First-principles data

Compound  Symmetry  Method  Result
orthorhombic Pd2Te3  Pmmn  r2SCAN+rVV10  cell volume V (10 atoms) 285.8 Å³; volume per atom 28.58 Å³
trigonal SnCSi  P3m1  PBEsol  cell volume V (6 atoms) 103.3 Å³
calcite-type AlBO3  R-3c  PET-OMAD-S (machine-learned potential)  cell volume V (hexagonal axes, 30 atoms) 238.2 Å³
PtHgS2  P3m1  r²SCAN  cell volume V 95.23 Å³; number of formula units Z 1